DFT results

Formula	Symmetry	Functional	Result
ZnTi2O4F2	C2	r2SCAN	volume of the unit cell 204.5 Å³; number of formula units Z 2
monoclinic BrO₂SrTl	P2₁/m	MACE-MPA-0 (machine-learned potential)	volume of the unit cell (10 atoms) 255.5 Å³; volume per atom 25.55 Å³
Na2WOCl5	I4mm	r2SCAN	volume of the unit cell (Z = 2) 456.7 Å³
cubic RhAs₃ (rhodium triarsenide)	Im3̄	r2SCAN	volume of the unit cell (Z = 8) 615.0 Å³
trigonal ordered Hg₀.₅Zn₀.₅Te	P3m1	PBE	volume of the unit cell (12 atoms) 397.4 Å³
hexagonal CsPbSb	P6₃mc	PBEsol	volume of the unit cell 251.8 Å³; number of formula units Z 2; volume per atom 41.97 Å³
cubic BiGaMg	F4̄3m	HSEsol	volume of the unit cell 312.8 Å³; number of atoms in the cell 12
hexagonal Sn (tin)	P6₃/mmc	PET-OMAD-S (machine-learned potential)	volume of the unit cell 278.3 Å³; number of atoms in the cell 8